Simulation summary

magnesium tin nitride (MgSnN2) [No. 160] by r²SCAN => volume of the unit cell (hexagonal axes, 12 atoms) 168.7 Å³
V6CrOsRu4 [No. 71] by r²SCAN => volume of the conventional unit cell (24 atoms) 315.6 Å³
tantalum phosphide (TaP) [No. 109] by r²SCAN => volume of the unit cell 125.9 Å³, number of formula units Z 4, volume per atom 15.74 Å³
Rb2HgO2 [No. 139] by r²SCAN => cell volume V 243.7 Å³, number of atoms in the cell 10
LaFe2Ge [No. 194] by MACE-MPA-0 (machine-learned potential) => unit cell volume (8 atoms) 153.9 Å³, volume per atom 19.23 Å³
Gd4AgCoO8 [No. 65] by PBE+U => cell volume V (Z = 2) 381.1 Å³
ZrRu2TaN4 [No. 10] by r²SCAN => unit cell volume (8 atoms) 83.16 Å³
PbPaWO6 [No. 163] by r²SCAN => cell volume (Z = 2) 281.7 Å³, volume per atom 15.65 Å³
SnSiF [No. 166] by r2SCAN+rVV10 => cell volume V (hexagonal axes, Z = 6) 431.6 Å³
LaCuTe2 [No. 166] by r2SCAN+rVV10 => unit cell volume (hexagonal axes, 12 atoms) 482.6 Å³, volume per atom 40.22 Å³
barium diuranate (BaU2O7) [No. 141] by r²SCAN => volume of the unit cell 614.8 Å³, number of atoms in the cell 40, volume per atom 15.37 Å³
ordered Al1.25Ga0.75NP [No. 1] by HSE => cell volume V (16 atoms) 240.0 Å³, volume per atom 15.00 Å³